Simulation summary

TlHg3As2Cl3 (space group Pbcm) by r2SCAN+rVV10 -> main component Vzz of the EFG tensor at Tl -4.71 ×10²¹ V/m², quadrupole asymmetry parameter for thallium 0.49, main component Vzz of the EFG tensor at As 12.3 ×10²¹ V/m², quadrupole asymmetry parameter for arsenic 0.13, magnitude of the As quadrupole coupling constant 92.7 MHz, highest As NQR frequency 46.5 MHz
CaRhIrGe₂ (space group I-4m2) by DFT (r2SCAN) -> main component Vzz of the EFG tensor at Ca -2.20 ×10²¹ V/m², quadrupole asymmetry parameter for calcium 0.00, magnitude of the Ca quadrupole coupling constant 2.17 MHz, highest Ca NQR frequency 0.465 MHz, quadrupole asymmetry parameter for rhodium 0.00
Hf₃NiPd₂GaAl₂ (space group Amm2) by DFT (r2SCAN) -> main component Vzz of the EFG tensor at Ni 2.30 ×10²¹ V/m², quadrupole asymmetry parameter for nickel 0.43, magnitude of the Ni quadrupole coupling constant 9.01 MHz, highest Ni NQR frequency 4.64 MHz, main component Vzz of the EFG tensor at Pd 11.1 ×10²¹ V/m², quadrupole asymmetry parameter for palladium 0.27
MgIrZnSi (space group P-3m1) by DFT (r2SCAN) -> main component Vzz of the EFG tensor at Mg -0.03 ×10²¹ V/m², main component Vzz of the EFG tensor at Zn -3.27 ×10²¹ V/m², quadrupole asymmetry parameter for zinc 0.00, magnitude of the Zn quadrupole coupling constant 9.63 MHz, highest Zn NQR frequency 2.89 MHz, main component Vzz of the EFG tensor at Si 7.64 ×10²¹ V/m²